First-principles data

Y5AgS8 (I-4) by r2SCAN -> largest longitudinal e 0.54 C/m², largest longitudinal d 20.3 pC/N, size of hydrostatic d 0.0 pC/N, largest longitudinal g 88.4 mV m/N, largest thickness coupling k2 1.3 %, largest shear thickness coupling k2 5.2 %
zinc-blende BeTe by r2SCAN -> largest longitudinal e 0.29 C/m², largest longitudinal d 2.7 pC/N, largest shear d 4.8 pC/N, size of hydrostatic d 0.0 pC/N, largest longitudinal g 37.3 mV m/N, largest thickness coupling k2 0.9 %
BaSrZn2O2Se2 (P3m1) by r2SCAN -> largest longitudinal e 0.37 C/m², largest longitudinal d 5.9 pC/N, largest shear d 13.0 pC/N, size of hydrostatic d 1.8 pC/N, largest longitudinal g 57.4 mV m/N, largest thickness coupling k2 1.5 %
BaP<sub>10</sub>Si<sub>7</sub> (P1) by r2SCAN -> largest longitudinal e 0.32 C/m², largest longitudinal d 3.4 pC/N, largest shear d 6.1 pC/N, size of hydrostatic d 0.9 pC/N, largest longitudinal g 28.3 mV m/N, largest thickness coupling k2 0.7 %
As<sub>2</sub>F<sub>12</sub>MnO<sub>4</sub>S<sub>2</sub> (Fdd2) by r²SCAN+U and HSE06 -> largest longitudinal e 0.29 C/m², largest thickness coupling k2 21.0 %
OZn (P6<sub>3</sub>mc) by r2SCAN -> largest longitudinal e 1.06 C/m², largest longitudinal d 8.3 pC/N, largest shear d 13.9 pC/N, size of hydrostatic d 0.0 pC/N, largest longitudinal g 86.3 mV m/N, largest thickness coupling k2 5.4 %
Be<sub>2</sub>K<sub>2</sub>O<sub>15</sub>Si<sub>6</sub> (Cmc2<sub>1</sub>) by r2SCAN -> largest longitudinal e 0.18 C/m², largest longitudinal d 2.5 pC/N, largest shear d 5.8 pC/N, size of hydrostatic d 0.3 pC/N, largest longitudinal g 50.5 mV m/N, largest thickness coupling k2 0.5 %
AgGaO<sub>2</sub> (I-42d) by r2SCAN -> largest longitudinal e 0.41 C/m², size of hydrostatic d 0.0 pC/N, largest thickness coupling k2 1.0 %, largest shear thickness coupling k2 15.5 %, largest clamped film e31f 0.59 C/m², largest harvesting figure 3.5 GPa
Ga<sub>3</sub>InSe<sub>4</sub> (P6<sub>3</sub>mc) by r²SCAN+rVV10 and r²SCAN -> largest longitudinal e 0.03 C/m², largest longitudinal d 0.9 pC/N, largest shear d 0.5 pC/N, size of hydrostatic d 1.4 pC/N, largest longitudinal g 15.1 mV m/N, largest thickness coupling k2 0.1 %
LaYCu2O2S2 (P4mm) by r2SCAN -> largest longitudinal e 0.95 C/m², largest longitudinal d 18.9 pC/N, largest shear d 47.8 pC/N, size of hydrostatic d 2.2 pC/N, largest longitudinal g 87.1 mV m/N, largest thickness coupling k2 3.4 %
InSbTe<sub>3</sub> (R3m) by r²SCAN+rVV10 and r²SCAN -> largest longitudinal e 3.44 C/m², largest longitudinal d 211 pC/N, largest shear d 443 pC/N, size of hydrostatic d 22.0 pC/N, largest longitudinal g 162 mV m/N, largest thickness coupling k2 27.6 %
AlFeO<sub>5</sub>Ti (Cmc2<sub>1</sub>) by r²SCAN+U and HSE06 -> largest longitudinal e 0.14 C/m², largest longitudinal d 0.9 pC/N, largest shear d 3.5 pC/N, size of hydrostatic d 0.0 pC/N, largest longitudinal g 6.3 mV m/N, largest thickness coupling k2 0.0 %
Ag<sub>2</sub>BS<sub>4</sub>Sb (Pmn2<sub>1</sub>) by r2SCAN -> largest longitudinal e 0.88 C/m², largest longitudinal d 18.7 pC/N, largest shear d 45.9 pC/N, size of hydrostatic d 0.7 pC/N, largest longitudinal g 164 mV m/N, largest thickness coupling k2 2.5 %
ClGa<sub>3</sub>Li<sub>4</sub>O<sub>12</sub>Si<sub>3</sub> sodalite by r2SCAN -> largest longitudinal e 0.21 C/m², largest longitudinal d 2.6 pC/N, largest shear d 4.6 pC/N, size of hydrostatic d 0.0 pC/N, largest longitudinal g 54.1 mV m/N, largest thickness coupling k2 0.8 %
InNbO<sub>4</sub> (Pnc2) by r2SCAN -> largest longitudinal e 2.09 C/m², largest longitudinal d 14.1 pC/N, largest shear d 34.2 pC/N, size of hydrostatic d 5.1 pC/N, largest longitudinal g 65.1 mV m/N, largest thickness coupling k2 8.9 %
AlCdCuS<sub>3</sub> (Cm) by r2SCAN -> largest longitudinal e 0.39 C/m², largest longitudinal d 5.0 pC/N, largest shear d 7.7 pC/N, size of hydrostatic d 0.6 pC/N, largest longitudinal g 63.8 mV m/N, largest thickness coupling k2 1.5 %
HfNb(PO4)3 (R3c) by r2SCAN -> largest longitudinal e 0.08 C/m², largest longitudinal d 2.6 pC/N, largest shear d 3.0 pC/N, size of hydrostatic d 0.8 pC/N, largest longitudinal g 29.1 mV m/N, largest thickness coupling k2 0.0 %
HgMgSe<sub>2</sub> (Pna2<sub>1</sub>) by r²SCAN+rVV10 and r²SCAN -> largest longitudinal e 0.33 C/m², largest longitudinal d 8.1 pC/N, largest shear d 18.7 pC/N, size of hydrostatic d 1.2 pC/N, largest longitudinal g 70.1 mV m/N, largest thickness coupling k2 1.2 %
Cu<sub>6</sub>Se<sub>8</sub>SnW (F-43m) by r2SCAN -> largest longitudinal e 0.03 C/m², largest longitudinal d 0.6 pC/N, largest shear d 1.0 pC/N, size of hydrostatic d 0.0 pC/N, largest longitudinal g 6.0 mV m/N, largest thickness coupling k2 0.0 %
KH2PO4 (Fdd2) by r2SCAN -> largest longitudinal e 0.08 C/m², largest longitudinal d 2.1 pC/N, largest shear d 3.0 pC/N, size of hydrostatic d 1.2 pC/N, largest longitudinal g 51.8 mV m/N, largest thickness coupling k2 0.2 %
MgTe<sub>3</sub>Zn<sub>2</sub> (Cc) by r²SCAN+rVV10 and r²SCAN -> largest longitudinal e 0.03 C/m², largest longitudinal d 0.6 pC/N, largest shear d 0.9 pC/N, size of hydrostatic d 0.1 pC/N, largest longitudinal g 6.9 mV m/N, largest thickness coupling k2 0.0 %
NiRuSb<sub>2</sub>Ti<sub>2</sub> (I-42d) by r2SCAN -> largest longitudinal e 1.25 C/m², largest longitudinal d 9.1 pC/N, largest shear d 16.7 pC/N, size of hydrostatic d 0.0 pC/N, largest longitudinal g 32.9 mV m/N, largest thickness coupling k2 2.5 %
As<sub>2</sub>Ba<sub>4</sub>S (I-42d) by r²SCAN+rVV10 and r²SCAN -> largest longitudinal e 0.11 C/m², largest longitudinal d 3.3 pC/N, largest shear d 15.7 pC/N, size of hydrostatic d 0.0 pC/N, largest longitudinal g 16.4 mV m/N, largest thickness coupling k2 0.1 %
BO<sub>5</sub>PSr (P3<sub>1</sub>21) by r2SCAN -> largest longitudinal e 0.21 C/m², largest longitudinal d 1.9 pC/N, largest shear d 4.0 pC/N, size of hydrostatic d 0.0 pC/N, largest longitudinal g 27.6 mV m/N, largest thickness coupling k2 0.4 %
Lu<sub>2</sub>O<sub>7</sub>V<sub>2</sub> (P1) by r²SCAN+U and HSE06 -> largest longitudinal e 1.05 C/m², largest longitudinal d 9.7 pC/N, largest shear d 19.3 pC/N, size of hydrostatic d 1.2 pC/N, largest longitudinal g 25.2 mV m/N, largest thickness coupling k2 1.3 %
Ag3SF (R3) by r2SCAN -> largest longitudinal e 0.91 C/m², largest longitudinal d 28.7 pC/N, largest shear d 55.7 pC/N, largest longitudinal g 239 mV m/N, largest thickness coupling k2 10.6 %, largest shear thickness coupling k2 13.7 %
TlV5S8 (Cm) by r²SCAN and HSE06 -> largest longitudinal e 0.24 C/m², largest longitudinal d 3.3 pC/N, largest shear d 8.0 pC/N, size of hydrostatic d 1.0 pC/N, largest longitudinal g 18.9 mV m/N, largest thickness coupling k2 0.3 %
half-Heusler HoPtSb by r2SCAN -> largest longitudinal e 0.40 C/m², largest longitudinal d 3.5 pC/N, largest shear d 6.1 pC/N, size of hydrostatic d 0.0 pC/N, largest longitudinal g 20.0 mV m/N, largest thickness coupling k2 0.5 %
Cd7ZnTe8 (F-43m) by r²SCAN+rVV10 and r²SCAN -> largest longitudinal e 0.09 C/m², largest longitudinal d 2.1 pC/N, largest shear d 3.6 pC/N, size of hydrostatic d 0.0 pC/N, largest longitudinal g 22.6 mV m/N, largest thickness coupling k2 0.1 %